First-principles data

crystal  symmetry  theory  result
V12W3Mo  P4/mmm  DFT (r2SCAN)  unit cell volume 223.0 Å³; number of formula units Z 1
IrPt2TiSi4  Pm  MACE-MPA-0 (machine-learned potential)  volume of the conventional unit cell 120.4 Å³; number of atoms in the cell 8; volume per atom 15.06 Å³
Cd2 Hg1 S5 Te1 Zn3  P1  Stillinger-Weber (force field)  volume of the unit cell (Z = 1) 283.7 Å³; volume per atom 23.64 Å³
B6 Lu1 Mg1 Sc1  P-6m2  HSE03  unit cell volume (9 atoms) 92.57 Å³
Mo1 Ni1 P1  P-62m  DFT (r2SCAN)  cell volume (9 atoms) 109.2 Å³; volume per atom 12.13 Å³
Cs2 Mg1 Mn2 Te4  P42/nnm  DFT (r2SCAN)  conventional cell volume 657.9 Å³; number of atoms in the cell 18
Ga7 K2 Te1  R-3m  r2SCAN+rVV10  volume of the unit cell (hexagonal axes) 1701 Å³; number of atoms in the cell 60
Ga3 Ir1 Pt1  P-4c2  DFT (r2SCAN)  volume of the unit cell (20 atoms) 317.2 Å³
P4 Si3  Fd-3m  DFT (PBEsol)  unit cell volume (Z = 8) 945.2 Å³
Ga1 In1 N6 Sc4  P2/m  DFT (r2SCAN)  unit cell volume 135.3 Å³; number of atoms in the cell 12
As3 Ca2 Pd1 Rh4  P-4m2  DFT (r2SCAN)  cell volume V 177.9 Å³; number of formula units Z 1
Cl4 In1 Li1  R-3m  PBE+D3(BJ)  volume of the conventional unit cell (hexagonal axes) 403.4 Å³; number of atoms in the cell 18